First-principles data

crystal, space group, system, functional, remark, result
ordered Ga0.75Al0.25P, R3m, -, GFN1-xTB (tight binding), -, volume per atom 22.2 A^3/atom
Ge2VF8, C2/m, "neutral F vacancy defect (next to 1 V), calculated in a cell of 33 atoms", rVV10, -, average outward relaxation of the first-neighbor shell around the defect 0.416 Å; maximum change in position of a host atom 0.992 Å
orthorhombic perovskite NdRhO3, -, -, DFT (r2SCAN), -, √⟨u_a²⟩ of O at 298 K 0.077 Å; rms displacement u_rms of O along [010] at T = 298 K 0.079 Å; 298 K rms displacement ⟨u_c²⟩^(1/2) of oxygen atoms 0.077 Å
SrMgGe, Pnma, "B atom occupying a Ge lattice site, at the chemical potential limit most favorable to the defect", r2SCAN with HSE06 band edges, -, midgap formation energy 2.04 eV
I-4 ZnGa2Se4 (001) covered by Pnma SrHfO3 (101), -, -, r2SCAN+rVV10, -, ideal work of separation 1.49 J/m2; shortest distance across the interface 1.93 Å; interface dipole (ID) -1.54 eV
Ca2FeO3Br, P4/nmm, -, r2SCAN+U+rVV10 and HSE06, -, high-frequency dielectric constant ε∞ 4.01; real part of the refractive index 2.00; n_max − n_min 0.077; normal-incidence reflectance below the band gap 0.111; electronic polarisability 12.9 Å³ per formula unit; highest infrared-active longitudinal optical mode frequency 759 cm⁻¹
Ca2ZnSi3, Fmmm, "(010) facet, terminated by 2 Ca over ZnSi3 and, on the other side, terminated by ZnSi3 over 2 Ca", DFT (r2SCAN), -, average surface energy of the two slab faces 1.10 J/m2; azimuthally averaged mean surface stress (tensile > 0) 0.6 N/m
ThNiSn, F-43m, electrons, r2SCAN+SOC, "The undoped crystal's own electrons and holes change the coefficient by 10 μV/K or more up to 10¹⁹ per cm³ at 300 K, up to 10²⁰ at 600 K and up to 10²⁰ at 900 K, and the second set's often at heavier doping and lower temperature too. Those values hang on the gap, and on giving electrons and holes the same relaxation time. HSE06 gives these bands a gap of 0.20 eV", highest power factor normalised by the relaxation time at 300 K 23 ×10¹⁰ W/(m K² s); highest power factor normalised by the relaxation time at 600 K 53 ×10¹⁰ W/(m K² s); highest power factor normalised by the relaxation time at 900 K 85 ×10¹⁰ W/(m K² s)
C10H8AgN3O2, P2/c, electrons, HSE06+SOC, -, highest power factor normalised by the relaxation time at 300 K 7.5 ×10¹⁰ W/(m K² s); highest power factor normalised by the relaxation time at 600 K 14 ×10¹⁰ W/(m K² s); highest power factor normalised by the relaxation time at 900 K 18 ×10¹⁰ W/(m K² s)
Nb2Se3, P3m1, "sheet, 1 layer", rVV10, -, cleavage energy Ecl 0.50 J/m2
La2RuCu, Amm2, -, DFT (r2SCAN), -, "optical dielectric constant (real part, 633 nm) -4.0; ε2 at 633 nm 27"
BaRhGe3, I4mm, "(101) facet, terminated by half a plane of Ba over Ge and Rh", DFT (r2SCAN), -, workfunction 2.54 eV
Sc2Mg3Al3, Pm, -, DFT (r2SCAN), -, "resistivity × MFP, worst axis 25.3 ×10⁻¹⁶ Ω m²"
Ti5Sb, Cmmm, -, DFT (r2SCAN), -, computed bandgap energy 0.00 eV
ordered In0.5Al0.5P0.25As0.75, R3m, shear strain of +1.12% between the [1-100] and [11-20] directions, PET-OMat-S+D3(BJ) (machine-learned potential), -, lowest q = 0 optical phonon frequency ν_opt (minus sign if imaginary) 38.44 cm⁻¹
RbPbVS4, P21/m, -, r2SCAN+rVV10, -, CBM effective mass 3.30 m0
Nb2V3Ni, R-3m, -, DFT (r2SCAN), -, unscreened Drude plasma energy 3.64 eV; minimum unscreened ħω_p over polarizations 3.51 eV; lowest plasmon frequency 9.85 eV; total solar absorptance of an opaque surface 37 %; T_vis of a 10 nm film 14 %; bandwidth of hyperbolic dispersion 0.00 eV
La5MgIn6, Immm, -, DFT (r2SCAN), -, volume per atom 29.5 A^3/atom
TaTe4I, P-1, "O atom occupying an I lattice site, in equilibrium with the host's decomposition products", r2SCAN+rVV10 with HSE06 band edges, further charges may be stable, charge-state +1 formation energy (EF at the VB maximum) 4.05 eV; charge-state -1 formation energy (EF at the VB maximum) 4.24 eV
Pd5CuAl6, Cmmm, -, DFT (r2SCAN), -, imaginary part of the interband dielectric function at 3 eV 11; imaginary part of the interband dielectric function at 5 eV 5.5
PtTa2S4Se2, C2/m, -, rVV10, -, lowest q = 0 optical phonon frequency ν_opt (minus sign if imaginary) 53.94 cm⁻¹
AgMgPO4, Cmcm, -, DFT (r2SCAN), -, elastic shear modulus 42 GPa; E-modulus 113 GPa
C12H12Br2N8, C2/c, -, hybrid DFT (HSE06), -, computed bandgap energy 4.17 eV
BaSbO2Cl, Cmcm, "F atom occupying an O lattice site, at the chemical potential limit most favorable to the defect", r2SCAN with HSE06 band edges, further charges may be stable, midgap formation energy 1.16 eV
C4H4BrCu3N6, P-1, -, r2SCAN+rVV10 shifted to the HSE06 gap, -, refractive index at 589 nm in a direction 37° from the a axis 1.88; n(589 nm) at 47° from c 2.06; principal refractive index at 589 nm (21° from b) 2.11
ZrSe3, P21/m, -, DFT (r2SCAN), -, constant-volume temperature coefficient of the bandgap at 300 K -0.28 meV/K; zero-point vibrational correction to the bandgap without lattice expansion -72 meV; vibrational correction to the static bandgap at 300 K without lattice expansion -120 meV
TbNi2Si2, I4/mmm, -, DFT (r2SCAN), -, imaginary part of the interband dielectric function at 0.5 eV 54; imaginary part of the interband dielectric function at 0.75 eV 41; imaginary part of the interband dielectric function at 1 eV 23; imaginary part of the interband dielectric function at 1.25 eV 15; imaginary part of the interband dielectric function at 1.5 eV 13; imaginary part of the interband dielectric function at 2 eV 9.5
LuNi4Au, F-43m, -, DFT (LDA), -, E_form -0.44 eV/atom
Dy2MgS4, I-42d, -, hybrid DFT (HSE06), 4f levels left out, computed smallest valence-to-conduction band separation at the same k-point 3.22 eV
CoAuAl2, P4/mmm, -, DFT (r2SCAN), -, electric field gradient Vzz at Co 1.29 ×10²¹ V/m²; asymmetry parameter of the electric field gradient at Co 0.00; unsigned quadrupole coupling constant (QCC) of Co 13.1 MHz; highest Co NQR frequency 2.81 MHz; electric field gradient Vzz at Al 0.19 ×10²¹ V/m²; asymmetry parameter of the electric field gradient at Al 0.00
TbPS, Pnma, absolute temperature 300 K, DFT (r2SCAN), -, frequency below which phonons contribute 50% of κL 67 cm⁻¹; frequency below which phonons contribute 90% of κL 146 cm⁻¹
Zr4HfAlN6, C2/m, -, DFT (r2SCAN), -, K0 162 GPa